When Ir2NpSi2 (P4/nmm) is calculated with PBEsol+SOC (remark: not the ground state), the magnetic moment is 2.90 μB per formula unit.
When B3CaMnO7 (Cmme) is calculated with r²SCAN (remark: another spin order may be lower), the magnetic moment is 4.00 μB per formula unit.
When CrO5PtY (I4/mmm) is calculated with r²SCAN+U, the magnetic moment is 0.00 μB per formula unit.
When CrS2Se2V (P3m1) is calculated with optB88-vdW (remark: another spin order may be lower), the magnetic moment is 0.88 μB per formula unit.
When GdO6Ta3 (P6322) is calculated with r²SCAN (remark: the magnetic order is undecided), the magnetic moment is 7.0 μB per formula unit.
When B2Ge5O9Te4 (P1) is calculated with GGA-PBE, the magnetic moment is 0.00 μB per formula unit.
We ran PBE+U on Hg3NiO4 (P63mc) and found that its magnetic moment is 0.00 μB per formula unit.
We ran r²SCAN on Ga9Ru5Sm2 (I4/mmm) (remark: 4f moments left out) and found that its magnetic moment is 0.00 μB per formula unit.
We ran LDA on AlCHf2 MAX phase and found that its magnetic moment is 0.00 μB per formula unit.
When CrGe2O6 (Cmmm) is calculated with r²SCAN+U (remark: the magnetic order is undecided), the magnetic moment is 2.00 μB per formula unit.
We ran r²SCAN on CuLiNa3O6Te (C2) and found that its magnetic moment is 1.00 μB per formula unit.
We ran r²SCAN on Cd2CsSb2 (I4/mmm) and found that its magnetic moment is 0.00 μB per formula unit.
We ran r²SCAN on BTi2 (I4/mcm) and found that its magnetic moment is 0.00 μB per formula unit.
We ran r²SCAN on O5Sc4 (I4/m) and found that its magnetic moment is 0.00 μB per formula unit.
We ran GGA-PBE on Fe2PdPt (Pmmm) (remark: another spin order may be lower) and found that its magnetic moment is 6.62 μB per formula unit.
We ran r²SCAN on As2HgO6 (P-31m) and found that its magnetic moment is 0.00 μB per formula unit.
We ran r²SCAN on FeGe2Mn5 (Amm2) (remark: another spin order may be lower) and found that its magnetic moment is 20.43 μB per formula unit.
When Hf7Pt8Sb4Sn4 (I-4m2) is calculated with r²SCAN+rVV10, the magnetic moment is 0.00 μB per formula unit.
We ran r²SCAN+rVV10 on CrCs4P4Re (C2/m) (remark: the magnetic order is undecided) and found that its magnetic moment is 0.00 μB per formula unit.
We ran HSE on Y2Fe3Si (P63/mmc) (remark: other calculations of this phase find no net moment) and found that its magnetic moment is 6.06 μB per formula unit.
When MnMo6V5 (Immm) is calculated with r²SCAN, the magnetic moment is 0.44 μB per formula unit.
When Br5Na2Pd (P-1) is calculated with r²SCAN+rVV10, the magnetic moment is 0.00 μB per formula unit.
We ran GGA-PBEsol on Cs3MnO4 (I-42m) and found that its magnetic moment is 2.0 μB per formula unit.
When LiNiH3 (Pm-3m) is calculated with r²SCAN, the magnetic moment is 0.00 μB per formula unit.